Calculated properties

r2SCAN predicts that Pa2MgIr2 in P4/mbm, #127 has a density of states at the Fermi energy of 0.99 per eV per atom.
r2SCAN predicts that NbS in I41md, #109 has a net magnetization of 0.0 Bohr magnetons per atom.
r2SCAN+rVV10 predicts that BaCaZnBi2 in Cmc21, #36 (300 K) has a 50% thermal conductivity accumulation frequency at 100 nm grain size of 44 1/cm and a 90% thermal conductivity accumulation frequency at 100 nm grain size of 108 1/cm.
r2SCAN gives Li3Pt2P in I41/amd, #141 an ε2^inter(3 eV) of 13 and an ε2^inter(5 eV) of 7.2.
r2SCAN predicts that La2RhAu in Amm2, #38 has a CIE 1976 lightness of 77, an a* of 2, a CIELAB yellow-blue coordinate b* of 3 and a metric chroma C*ab of 3.
r2SCAN+SOC predicts that FeMoTe2 in P3m1, #156 has a Fe orbital magnetic moment (spin quantization axis along a) of 0.065 Bohr magnetons and a Mo orbital magnetic moment (spin quantization axis along a) of 0.006 Bohr magnetons.
HSE06 predicts that Bi6ZrO12 in R-3, #148 has a computed electronic band gap of 0.0 eV.
r2SCAN shifted to the HSE06 gap predicts that Na3B5O9·H2O in Pca21, #29 has a direct absorption edge (α = 1 μm⁻¹) of 7.61 eV, a computed absorption edge offset above Eg of 1.05 eV, a direct absorption edge (α = 10 μm⁻¹) of 8.44 eV, an optical absorption coefficient for vertical transitions at a wavelength of 589 nm of 0.00 per μm and an ideal solar cell efficiency for a 0.5 μm thick absorber with direct absorption only of 0.0 %.